First-principles data

formula  method  remark  result
Fd-3m Si(110) covered by R-3m KSmS2(10-14), coincidence cell 2  r²SCAN+rVV10 with HSE06 band edges  4f levels left out  valence offset (film less substrate) -1.75 eV; conduction offset (film less substrate) 0.228 eV
F-43m InP(100) covered by I-42d ZnSnP2(100), coincidence cell 2  r²SCAN+rVV10  not checked against measurements  valence offset (film less substrate) 0.22 eV; conduction offset (film less substrate) 0.46 eV
P4/nmm SnO(001) covered by F-43m ScNiSb(100)  r²SCAN+rVV10 with HSE06 band edges  -  valence offset (film less substrate) 0.44 eV; conduction offset (film less substrate) 0.56 eV
Pnnm Bi2O2S(021) covered by P3121 Te(10-10)  r²SCAN+rVV10 with HSE06 band edges  -  valence offset (film less substrate) 1.10 eV
Fm-3m RbBr(100) on Fm-3m Rb2PtCl6(100)  r²SCAN+rVV10 with HSE06 band edges  -  valence offset (film less substrate) 0.00873 eV; conduction offset (film less substrate) 2.35 eV
P212121 Ag2GeO3(010) covered by R-3 MgPdF6(01-12)  r²SCAN+rVV10 with HSE06 band edges  -  valence offset (film less substrate) -2.96 eV; conduction offset (film less substrate) 0.04 eV
F-43m BP(110) covered by Fm-3m Mg2Ge(110)  r²SCAN+rVV10 with HSE06 band edges  -  valence offset (film less substrate) 0.70 eV; conduction offset (film less substrate) -0.83 eV
Pnma LaGaO3(110) covered by P63/mmc WS2(0001)  r²SCAN+rVV10 with HSE06 band edges  -  valence offset (film less substrate) 1.61 eV; conduction offset (film less substrate) -2.39 eV
I-4 InPS4(100) covered by Fm-3m NiO(100)  r²SCAN+rVV10 with HSE06 band edges  -  valence offset (film less substrate) 1.53 eV; conduction offset (film less substrate) 2.69 eV
P-3m1 Er2O2Se(01-11) covered by Pmn21 Cu2ZnSiS4(110)  r²SCAN+rVV10 with HSE06 band edges  4f levels left out  valence offset (film less substrate) 0.37 eV; conduction offset (film less substrate) 0.10 eV
P42/mnm TiO2(101) covered by Pnma NdBO3(011), coincidence cell 2  r²SCAN+rVV10 with HSE06 band edges  4f levels left out  valence offset (film less substrate) -0.352 eV; conduction offset (film less substrate) 2.70 eV
Fm-3m BaO(100) covered by R-3m RbSmSe2(10-11)  r²SCAN+rVV10 with HSE06 band edges  4f levels left out  valence offset (film less substrate) -0.86 eV; conduction offset (film less substrate) -1.58 eV